Computed values

HSE06 + SOC gives p-type conduction in chalcopyrite MgSiN2 a Seebeck coefficient at 900 K and a carrier concentration of 1e+18 cm⁻³ of 872 uV/K, a Seebeck coefficient at 900 K and a carrier concentration of 1e+19 cm⁻³ of 674 uV/K, a Seebeck coefficient at 900 K and a carrier concentration of 1e+20 cm⁻³ of 476 uV/K and a Seebeck coefficient at 900 K and a carrier concentration of 1e+21 cm⁻³ of 283 uV/K.
r2SCAN + SOC predicts that mobile electrons in NH4LiBeF4 (Pna21) has a Seebeck coefficient at 900 K and a carrier concentration of 1e+18 cm⁻³ of -581 uV/K, a Seebeck coefficient at 900 K and a carrier concentration of 1e+19 cm⁻³ of -384 uV/K and a Seebeck coefficient at 900 K and a carrier concentration of 1e+20 cm⁻³ of -196 uV/K.
r2SCAN + SOC gives p-type conduction in 3R-MoSe2 (R3m) (remark: The undoped crystal's own electrons and holes change the coefficient by 10 μV/K or more up to 10¹⁸ per cm³ at 900 K, and the second set's often at heavier doping and lower temperature too. Those values hang on the gap, and on giving electrons and holes the same relaxation time. r2SCAN usually makes a gap too narrow. HSE06 gives these bands a gap of 1.37 eV) a Seebeck coefficient at 900 K and a carrier concentration of 1e+18 cm⁻³ of 430 uV/K, a Seebeck coefficient at 900 K and a carrier concentration of 1e+19 cm⁻³ of 440 uV/K, a Seebeck coefficient at 900 K and a carrier concentration of 1e+20 cm⁻³ of 254 uV/K and a Seebeck coefficient at 900 K and a carrier concentration of 1e+21 cm⁻³ of 118 uV/K.
HSE06 + SOC gives mobile electrons in In6MoO12 (R-3) a Seebeck coefficient at 900 K and a carrier concentration of 1e+18 cm⁻³ of -799 uV/K, a Seebeck coefficient at 900 K and a carrier concentration of 1e+19 cm⁻³ of -601 uV/K, a Seebeck coefficient at 900 K and a carrier concentration of 1e+20 cm⁻³ of -402 uV/K and a Seebeck coefficient at 900 K and a carrier concentration of 1e+21 cm⁻³ of -202 uV/K.
HSE06 + SOC predicts that p-type conduction in Ba3Sc2F12 (P4/mbm) (remark: The holes are so heavy that they may hop rather than move in bands, which the calculation assumes) has a Seebeck coefficient at 900 K and a carrier concentration of 1e+18 cm⁻³ of 849 uV/K, a Seebeck coefficient at 900 K and a carrier concentration of 1e+19 cm⁻³ of 651 uV/K, a Seebeck coefficient at 900 K and a carrier concentration of 1e+20 cm⁻³ of 453 uV/K and a Seebeck coefficient at 900 K and a carrier concentration of 1e+21 cm⁻³ of 258 uV/K.
r2SCAN + SOC gives p-type conduction in Ca6HfO8 (Fm-3m) a Seebeck coefficient at 900 K and a carrier concentration of 1e+18 cm⁻³ of 872 uV/K, a Seebeck coefficient at 900 K and a carrier concentration of 1e+19 cm⁻³ of 674 uV/K, a Seebeck coefficient at 900 K and a carrier concentration of 1e+20 cm⁻³ of 475 uV/K and a Seebeck coefficient at 900 K and a carrier concentration of 1e+21 cm⁻³ of 278 uV/K.
r2SCAN + SOC predicts that holes in glaserite-type K3Na(SeO4)2 (P-3m1) (remark: The holes are so heavy that they may hop rather than move in bands, which the calculation assumes) has a Seebeck coefficient at 900 K and a carrier concentration of 1e+18 cm⁻³ of 903 uV/K, a Seebeck coefficient at 900 K and a carrier concentration of 1e+19 cm⁻³ of 704 uV/K, a Seebeck coefficient at 900 K and a carrier concentration of 1e+20 cm⁻³ of 506 uV/K and a Seebeck coefficient at 900 K and a carrier concentration of 1e+21 cm⁻³ of 307 uV/K.
HSE06 + SOC gives p-type conduction in NH4BePO4 (Pna21) a Seebeck coefficient at 900 K and a carrier concentration of 1e+18 cm⁻³ of 802 uV/K, a Seebeck coefficient at 900 K and a carrier concentration of 1e+19 cm⁻³ of 603 uV/K, a Seebeck coefficient at 900 K and a carrier concentration of 1e+20 cm⁻³ of 405 uV/K and a Seebeck coefficient at 900 K and a carrier concentration of 1e+21 cm⁻³ of 208 uV/K.
r2SCAN + SOC predicts that mobile electrons in BiIrSe (P213) (remark: The undoped crystal's own electrons and holes change the coefficient by 10 μV/K or more up to 10¹⁸ per cm³ at 600 K and up to 10¹⁹ at 900 K, and the second set's often at heavier doping and lower temperature too. Those values hang on the gap, and on giving electrons and holes the same relaxation time. r2SCAN usually makes a gap too narrow. HSE06 gives these bands a gap of 1.00 eV) has a Seebeck coefficient at 900 K and a carrier concentration of 1e+18 cm⁻³ of -75 uV/K, a Seebeck coefficient at 900 K and a carrier concentration of 1e+19 cm⁻³ of -362 uV/K, a Seebeck coefficient at 900 K and a carrier concentration of 1e+20 cm⁻³ of -315 uV/K and a Seebeck coefficient at 900 K and a carrier concentration of 1e+21 cm⁻³ of -156 uV/K.
HSE06 + SOC gives p-type conduction in phenakite-type Li2MoO4 (remark: The holes are so heavy that they may hop rather than move in bands, which the calculation assumes) a Seebeck coefficient at 900 K and a carrier concentration of 1e+18 cm⁻³ of 829 uV/K, a Seebeck coefficient at 900 K and a carrier concentration of 1e+19 cm⁻³ of 631 uV/K, a Seebeck coefficient at 900 K and a carrier concentration of 1e+20 cm⁻³ of 432 uV/K and a Seebeck coefficient at 900 K and a carrier concentration of 1e+21 cm⁻³ of 233 uV/K.
r2SCAN + SOC gives p-type conduction in In2GeTe4 (I-42m) (remark: The undoped crystal's own electrons and holes change the coefficient by 10 μV/K or more up to 10¹⁹ per cm³ at 300 K, up to 10²⁰ at 600 K and up to 10²⁰ at 900 K, and the second set's often at heavier doping and lower temperature too. Those values, of which some even have their sign reversed, hang on the gap, and on giving electrons and holes the same relaxation time. r2SCAN usually makes a gap too narrow. HSE06 gives these bands a gap of 0.29 eV) a Seebeck coefficient at 900 K and a carrier concentration of 1e+18 cm⁻³ of -36 uV/K, a Seebeck coefficient at 900 K and a carrier concentration of 1e+19 cm⁻³ of -26 uV/K, a Seebeck coefficient at 900 K and a carrier concentration of 1e+20 cm⁻³ of 70 uV/K and a Seebeck coefficient at 900 K and a carrier concentration of 1e+21 cm⁻³ of 93 uV/K.
r2SCAN + SOC gives p-type conduction in Cs3CdBr5 (I4/mcm) (remark: The holes are so heavy that they may hop rather than move in bands, which the calculation assumes) a Seebeck coefficient at 900 K and a carrier concentration of 1e+18 cm⁻³ of 779 uV/K, a Seebeck coefficient at 900 K and a carrier concentration of 1e+19 cm⁻³ of 581 uV/K, a Seebeck coefficient at 900 K and a carrier concentration of 1e+20 cm⁻³ of 382 uV/K and a Seebeck coefficient at 900 K and a carrier concentration of 1e+21 cm⁻³ of 177 uV/K.
HSE06 + SOC gives mobile electrons in Ca6ZrS8 (Fm-3m) a Seebeck coefficient at 900 K and a carrier concentration of 1e+18 cm⁻³ of -708 uV/K, a Seebeck coefficient at 900 K and a carrier concentration of 1e+19 cm⁻³ of -509 uV/K, a Seebeck coefficient at 900 K and a carrier concentration of 1e+20 cm⁻³ of -313 uV/K and a Seebeck coefficient at 900 K and a carrier concentration of 1e+21 cm⁻³ of -132 uV/K.
r2SCAN + SOC predicts that mobile electrons in Na3AlP2 (Ibam) has a Seebeck coefficient at 900 K and a carrier concentration of 1e+18 cm⁻³ of -643 uV/K, a Seebeck coefficient at 900 K and a carrier concentration of 1e+19 cm⁻³ of -446 uV/K, a Seebeck coefficient at 900 K and a carrier concentration of 1e+20 cm⁻³ of -255 uV/K and a Seebeck coefficient at 900 K and a carrier concentration of 1e+21 cm⁻³ of -99 uV/K.
HSE06 + SOC predicts that mobile electrons in BaSe2F10 (C2/c) has a Seebeck coefficient at 900 K and a carrier concentration of 1e+18 cm⁻³ of -775 uV/K, a Seebeck coefficient at 900 K and a carrier concentration of 1e+19 cm⁻³ of -577 uV/K, a Seebeck coefficient at 900 K and a carrier concentration of 1e+20 cm⁻³ of -379 uV/K and a Seebeck coefficient at 900 K and a carrier concentration of 1e+21 cm⁻³ of -180 uV/K.
HSE06 + SOC gives mobile electrons in LaInGeS4 (P21) a Seebeck coefficient at 900 K and a carrier concentration of 1e+18 cm⁻³ of -684 uV/K, a Seebeck coefficient at 900 K and a carrier concentration of 1e+19 cm⁻³ of -486 uV/K, a Seebeck coefficient at 900 K and a carrier concentration of 1e+20 cm⁻³ of -289 uV/K and a Seebeck coefficient at 900 K and a carrier concentration of 1e+21 cm⁻³ of -101 uV/K.
HSE06 + SOC gives mobile electrons in GeP2Se6 (R3) a Seebeck coefficient at 900 K and a carrier concentration of 1e+18 cm⁻³ of -493 uV/K, a Seebeck coefficient at 900 K and a carrier concentration of 1e+19 cm⁻³ of -334 uV/K, a Seebeck coefficient at 900 K and a carrier concentration of 1e+20 cm⁻³ of -191 uV/K and a Seebeck coefficient at 900 K and a carrier concentration of 1e+21 cm⁻³ of -105 uV/K.
HSE06 + SOC predicts that mobile electrons in Gd2S3-type Sc2O3 has a Seebeck coefficient at 900 K and a carrier concentration of 1e+18 cm⁻³ of -606 uV/K, a Seebeck coefficient at 900 K and a carrier concentration of 1e+19 cm⁻³ of -408 uV/K, a Seebeck coefficient at 900 K and a carrier concentration of 1e+20 cm⁻³ of -217 uV/K and a Seebeck coefficient at 900 K and a carrier concentration of 1e+21 cm⁻³ of -71 uV/K.
HSE06 + SOC gives electrons in LiInS2 (Pna21) a Seebeck coefficient at 900 K and a carrier concentration of 1e+18 cm⁻³ of -499 uV/K, a Seebeck coefficient at 900 K and a carrier concentration of 1e+19 cm⁻³ of -303 uV/K and a Seebeck coefficient at 900 K and a carrier concentration of 1e+20 cm⁻³ of -131 uV/K.
r2SCAN + SOC gives p-type conduction in LaAgSnTe3 (P21/m) (remark: The undoped crystal's own electrons and holes change the coefficient by 10 μV/K or more up to 10¹⁸ per cm³ at 900 K, and the second set's often at heavier doping and lower temperature too. Those values hang on the gap, and on giving electrons and holes the same relaxation time. r2SCAN usually makes a gap too narrow. HSE06 gives these bands a gap of 1.11 eV) a Seebeck coefficient at 900 K and a carrier concentration of 1e+18 cm⁻³ of 506 uV/K, a Seebeck coefficient at 900 K and a carrier concentration of 1e+19 cm⁻³ of 364 uV/K, a Seebeck coefficient at 900 K and a carrier concentration of 1e+20 cm⁻³ of 187 uV/K and a Seebeck coefficient at 900 K and a carrier concentration of 1e+21 cm⁻³ of 77 uV/K.
r2SCAN + SOC gives p-type conduction in beta-Ca2SiO4 (P21/c) (remark: The holes are so heavy that they may hop rather than move in bands, which the calculation assumes) a Seebeck coefficient at 900 K and a carrier concentration of 1e+18 cm⁻³ of 847 uV/K, a Seebeck coefficient at 900 K and a carrier concentration of 1e+19 cm⁻³ of 649 uV/K, a Seebeck coefficient at 900 K and a carrier concentration of 1e+20 cm⁻³ of 450 uV/K and a Seebeck coefficient at 900 K and a carrier concentration of 1e+21 cm⁻³ of 251 uV/K.
r2SCAN + SOC predicts that mobile electrons in AgSO3F (P21) has a Seebeck coefficient at 900 K and a carrier concentration of 1e+18 cm⁻³ of -556 uV/K, a Seebeck coefficient at 900 K and a carrier concentration of 1e+19 cm⁻³ of -360 uV/K and a Seebeck coefficient at 900 K and a carrier concentration of 1e+20 cm⁻³ of -174 uV/K.
HSE06 + SOC gives p-type conduction in Cd2Si2AsP3 (C2) a Seebeck coefficient at 900 K and a carrier concentration of 1e+18 cm⁻³ of 701 uV/K, a Seebeck coefficient at 900 K and a carrier concentration of 1e+19 cm⁻³ of 504 uV/K, a Seebeck coefficient at 900 K and a carrier concentration of 1e+20 cm⁻³ of 317 uV/K and a Seebeck coefficient at 900 K and a carrier concentration of 1e+21 cm⁻³ of 156 uV/K.
r2SCAN + SOC predicts that mobile electrons in LaWBO6 (P21) has a Seebeck coefficient at 900 K and a carrier concentration of 1e+18 cm⁻³ of -796 uV/K, a Seebeck coefficient at 900 K and a carrier concentration of 1e+19 cm⁻³ of -598 uV/K, a Seebeck coefficient at 900 K and a carrier concentration of 1e+20 cm⁻³ of -399 uV/K and a Seebeck coefficient at 900 K and a carrier concentration of 1e+21 cm⁻³ of -203 uV/K.
r2SCAN + SOC gives p-type conduction in Ba2DyBiO6 (Fm-3m) a Seebeck coefficient at 900 K and a carrier concentration of 1e+18 cm⁻³ of 860 uV/K, a Seebeck coefficient at 900 K and a carrier concentration of 1e+19 cm⁻³ of 662 uV/K, a Seebeck coefficient at 900 K and a carrier concentration of 1e+20 cm⁻³ of 464 uV/K and a Seebeck coefficient at 900 K and a carrier concentration of 1e+21 cm⁻³ of 267 uV/K.
HSE06 + SOC gives p-type conduction in Li3As (P63/mmc) a Seebeck coefficient at 900 K and a carrier concentration of 1e+18 cm⁻³ of 632 uV/K, a Seebeck coefficient at 900 K and a carrier concentration of 1e+19 cm⁻³ of 455 uV/K, a Seebeck coefficient at 900 K and a carrier concentration of 1e+20 cm⁻³ of 268 uV/K and a Seebeck coefficient at 900 K and a carrier concentration of 1e+21 cm⁻³ of 118 uV/K.
HSE06 + SOC gives p-type conduction in CsGeTaS5 (P-1) a Seebeck coefficient at 900 K and a carrier concentration of 1e+18 cm⁻³ of 757 uV/K, a Seebeck coefficient at 900 K and a carrier concentration of 1e+19 cm⁻³ of 560 uV/K, a Seebeck coefficient at 900 K and a carrier concentration of 1e+20 cm⁻³ of 363 uV/K and a Seebeck coefficient at 900 K and a carrier concentration of 1e+21 cm⁻³ of 175 uV/K.
HSE06 + SOC gives electrons in wurtzite BeTe (P63mc) a Seebeck coefficient at 900 K and a carrier concentration of 1e+18 cm⁻³ of -742 uV/K, a Seebeck coefficient at 900 K and a carrier concentration of 1e+19 cm⁻³ of -544 uV/K, a Seebeck coefficient at 900 K and a carrier concentration of 1e+20 cm⁻³ of -348 uV/K and a Seebeck coefficient at 900 K and a carrier concentration of 1e+21 cm⁻³ of -167 uV/K.
r2SCAN + SOC predicts that mobile electrons in As2Se2S (R-3m) (remark: The undoped crystal's own electrons and holes change the coefficient by 10 μV/K or more up to 10¹⁸ per cm³ at 600 K and up to 10¹⁹ at 900 K, and the second set's often at heavier doping and lower temperature too. Those values hang on the gap, and on giving electrons and holes the same relaxation time. r2SCAN usually makes a gap too narrow. HSE06 gives these bands a gap of 0.80 eV) has a Seebeck coefficient at 900 K and a carrier concentration of 1e+18 cm⁻³ of -149 uV/K, a Seebeck coefficient at 900 K and a carrier concentration of 1e+19 cm⁻³ of -360 uV/K, a Seebeck coefficient at 900 K and a carrier concentration of 1e+20 cm⁻³ of -232 uV/K and a Seebeck coefficient at 900 K and a carrier concentration of 1e+21 cm⁻³ of -113 uV/K.
r2SCAN + SOC gives mobile electrons in ThGeS (I4/mmm) (remark: The undoped crystal's own electrons and holes change the coefficient by 10 μV/K or more up to 10²¹ per cm³ at 300 K, up to 10²¹ at 600 K and up to 10²¹ at 900 K, and the second set's often at heavier doping and lower temperature too. Those values, of which some even have their sign reversed, hang on the overlap, and on giving electrons and holes the same relaxation time. r2SCAN can close a real gap. HSE06 gives these bands no gap) a Seebeck coefficient at 900 K and a carrier concentration of 1e+19 cm⁻³ of 52 uV/K, a Seebeck coefficient at 900 K and a carrier concentration of 1e+20 cm⁻³ of 53 uV/K and a Seebeck coefficient at 900 K and a carrier concentration of 1e+21 cm⁻³ of 35 uV/K.
HSE06 + SOC gives electrons in CaBiSbO6 (P-31c) a Seebeck coefficient at 900 K and a carrier concentration of 1e+18 cm⁻³ of -543 uV/K, a Seebeck coefficient at 900 K and a carrier concentration of 1e+19 cm⁻³ of -347 uV/K and a Seebeck coefficient at 900 K and a carrier concentration of 1e+20 cm⁻³ of -165 uV/K.
r2SCAN + SOC gives p-type conduction in WSe2 (P63mc) (remark: The undoped crystal's own electrons and holes change the coefficient by 10 μV/K or more up to 10¹⁸ per cm³ at 900 K, and the second set's often at heavier doping and lower temperature too. Those values hang on the gap, and on giving electrons and holes the same relaxation time. r2SCAN usually makes a gap too narrow. HSE06 gives these bands a gap of 1.46 eV) a Seebeck coefficient at 900 K and a carrier concentration of 1e+18 cm⁻³ of 612 uV/K, a Seebeck coefficient at 900 K and a carrier concentration of 1e+19 cm⁻³ of 466 uV/K, a Seebeck coefficient at 900 K and a carrier concentration of 1e+20 cm⁻³ of 274 uV/K and a Seebeck coefficient at 900 K and a carrier concentration of 1e+21 cm⁻³ of 107 uV/K.